DFT results

Within r2SCAN+rVV10 with HSE06 band edges, a film of MoP(101̄0) on Bi₄Si₃O₁₂(100) (remark: this method failed a lab check: a barrier's change between two metals on one substrate) is found to have a hole barrier of 2.86 eV.
Ir₃Co deposited on SiO₂ was studied in r2SCAN with HSE06 band edges (remark: a learned potential made the glass; doubtful), where its hole barrier equals 4.355 eV.
crystalline Ti₃Ir deposited on ZrO₂, interfacial oxygen 2 nm⁻² was studied in r2SCAN with HSE06 band edges (remark: a learned potential made the glass; doubtful), where its hole barrier equals 4.239 eV.
Within r2SCAN with HSE06 band edges, Lu₃Hf deposited on ZrO₂ (remark: a learned potential made the glass; doubtful) is found to have a hole barrier of 4.33 eV.
AlZn deposited on ZrO₂ was studied in r2SCAN with HSE06 band edges (remark: a learned potential made the glass; doubtful), where its hole barrier equals 4.148 eV.
Within r2SCAN with hybrid band edges, La₀.₈Dy₀.₂O₁.₅/GaN (remark: a learned potential made the glass; 4f levels left out) is found to have a hole barrier of -0.002 eV.
crystalline AuIr deposited on Al₂O₃ was studied in r2SCAN with HSE06 band edges (remark: a learned potential made the glass; doubtful), where its hole barrier equals 3.166 eV.
In₃Ti deposited on Al₂O₃ was studied in r2SCAN with HSE06 band edges (remark: a learned potential made the glass; doubtful), where its hole barrier equals 4.29 eV.
Within r2SCAN with hybrid band edges, Al₀.₉Tm₀.₁O₁.₅/GaN (remark: a learned potential made the glass; 4f levels left out) is found to have a hole barrier of 1.324 eV.
Within r2SCAN with hybrid band edges, amorphous B0.6Si0.4O1.46N0.16 on 4H-SiC (remark: a learned potential made the glass) is found to have a hole barrier of 2.552 eV.
crystalline MoTiN2 on amorphous HfSiO4 was studied in r2SCAN with HSE06 band edges (remark: a learned potential made the glass; doubtful), where its hole barrier equals 4.852 eV.
crystalline W₃HfN₄ deposited on ZrO₂ was studied in r2SCAN with HSE06 band edges (remark: a learned potential made the glass; doubtful), where its hole barrier equals 3.653 eV.